At the r2SCAN+U level, NaMnF4 (P2_1/c, no. 14) shows an E above hull of 0.0 meV per atom and a mass density of 3.32 g/cc.